- Pd9Ga2Sb in P4/mmm: DFT (r2SCAN) worst-axis resistivity scaling figure of merit ρ_0 × λ 15.8 ×10⁻¹⁶ Ω m²
- CsAlF4·2H2O in C2/c: DFT (r2SCAN) electron effective mass in a direction tilted 17 degrees from the perpendicular to the ab plane 0.48 mₑ, conduction-band effective mass at 17° from the a axis 0.51 mₑ, electron effective mass along b 0.55 mₑ
- Nb2NiSe4S2 in C2/m: r²SCAN+rVV10 layer exfoliation energy 22.8 meV/Å^2, exfoliation energy E_exf 78 meV atom⁻¹, Fermi-level DOS of the isolated layer 0.17 per eV per atom, band overlap energy of an isolated layer 0.63 eV, single-layer work function Φ 5.48 eV
- Zn2P2Se6 in R-3, electrons: HSE06 with spin–orbit coupling S (900 K, doping 1e+18 cm⁻³) -487 μV K⁻¹, S (900 K, doping 1e+19 cm⁻³) -296 μV K⁻¹, S (900 K, doping 1e+20 cm⁻³) -162 μV K⁻¹, S (900 K, doping 1e+21 cm⁻³) -121 μV K⁻¹
- MgUF5 in C2/c: r²SCAN+U shifted to the HSE06 gap computed offset of the absorption onset above the band gap 0.65 eV, optical absorption edge at 10 μm⁻¹ (direct transitions only) 4.27 eV, absorption coefficient at 589 nm from direct transitions 0.00 per μm, ideal solar cell efficiency for a 0.5 μm thick absorber with direct absorption only 2.2 %
- ordered Hg0.5Cd0.5Te in P2_13: DFT (r2SCAN) average volume per atom 32.1 Å³ per atom
- TiS2 in R-3m: r²SCAN+rVV10 energy above the convex hull 27 meV atom⁻¹, E_coh 5.18 eV atom⁻¹, density ρ 2.93 g/cc [measured: TiS2 (C6, P-3m1): density = 3.27 g/cm³; TiS2 (P-3m1): cohesive energy = 4.94 eV per atom (heats of formation)]
- MgHfNi2 in Cmmm: r²SCAN+rVV10 average volume per atom 15.0 Å³ per atom
- zinc-blende GaN in F-43m: GW (G₀W₀@r²SCAN) computed band gap E_g 3.32 eV [measured: band gap = 3.3 eV (cubic)]
- Sr4Mg3F14 in P-62m: DFT (r2SCAN) (remark: without LO-TO splitting) highest Γ-point phonon frequency 525 cm⁻¹
- Fe4Ni5Pt in C2/m: DFT (r2SCAN) Fe–Ni nearest-neighbor distance 2.44 Å, Ni–Ni nearest-neighbor distance 2.50 Å, Ni–Pt nearest-neighbor distance 2.55 Å
- Bi2TeO6 in Cmce: DFT-PBEsol electron band mass 0.45 mₑ